Simulation summary

According to HSE12s, a (001)-cut slab of ScZrBi (about 8 Å thick (on the ordered crystal's own axes), with Hf for the outermost Sc) has a work function φ of 3.5 eV.
At the rVV10 level, CaGe<sub>2</sub>P<sub>2</sub> [C2/m] shows a density of states within about 0.4 eV of the Fermi energy of 0.096 states/eV per atom.
At the r2SCAN level, Mg<sub>5</sub>CuIn<sub>4</sub> [P4/mmm] shows a volume of 21 Å³ per atom.
According to r2SCAN, Cs<sub>2</sub>InBr<sub>2</sub>Cl<sub>3</sub> [Fmm2] has a Hill-averaged shear modulus G<sub>H</sub> of 4.43 GPa, an E<sub>VRH</sub> of 11.62 GPa, an enthalpy of mixing ΔH<sub>mix</sub> from the I4mm end members Cs<sub>2</sub>InCl<sub>5</sub> and Cs<sub>2</sub>InBr<sub>5</sub> of 3.206 meV atom⁻¹, a polycrystalline Poisson's ratio ν (Hill average) of 0.310, a speed of sound (longitudinal, polycrystalline) of 2.153 km/s and a transverse wave speed c<sub>T</sub> in a polycrystalline solid of 1.130 km/s.
According to r2SCAN+rVV10, C<sub>17</sub>H<sub>13</sub>ClO<sub>6</sub> [P-1] has an effective mass of holes at an angle of 19° to [101] of 32 mₑ.
According to M11, Cd<sub>3</sub>Pb<sub>3</sub>S<sub>2</sub>Se<sub>4</sub> [P3m1] has a computed bandgap energy of 5.9 eV.
At the r2SCAN+rVV10 level, Na<sub>4</sub>HgSb<sub>2</sub> [R-3m] shows an energy above hull (E<sub>hull</sub>) of 24 meV atom⁻¹, an energy of cohesion of 2.00 eV/atom, a volumetric mass density of 3.85 g/cm3 and a formation enthalpy with spin-orbit coupling of -0.454 eV/atom.
According to r2SCAN, BaCu<sub>4</sub>Al<sub>8</sub> [I4/mmm] has a number of electrons in occupied 5p states per Ba atom of 5.9, a Ba 5p-band center vs. E<sub>F</sub> (occupied states) of -13.19 eV, a number of electrons in occupied 3d states per Cu atom of 9.7, a Cu 3d-band center vs. E<sub>F</sub> (occupied states) of -3.95 eV, a number of electrons in occupied 3p states per Al atom of 2.4 and an Al 3p-band center vs. E<sub>F</sub> (occupied states) of -3.98 eV.
According to HSEsol, CuZn<sub>15</sub>Sn<sub>16</sub>Sb<sub>32</sub> [P-4] has a formation energy of -0.1 eV/atom.
At the r2SCAN+rVV10 with dielectric-dependent hybrid r2SCAN band edges level, the cubic CdS (110)/ZnSnP<sub>2</sub> (110) interface (remark: not checked against measurements) shows a valence band discontinuity ΔE<sub>v</sub> (positive if higher in CdS) of -1.29 eV and a conduction band discontinuity ΔE<sub>c</sub> (positive if higher in CdS) of -0.47 eV.
At the r2SCAN level, V<sub>6</sub>FeRu [Cmmm] shows a position of the reflectivity dip of 460 nm and a minimum reflectance of the dip of 56 %.
According to r2SCAN, YPd3 [I4/mmm] has a number of electrons in occupied 4d states per Y atom of 1.9, an Y 4d-band center vs. E<sub>F</sub> (occupied states) of -2.96 eV, a number of electrons in occupied 4d states per Pd atom of 9.3 and a Pd 4d-band center vs. E<sub>F</sub> (occupied states) of -2.77 eV.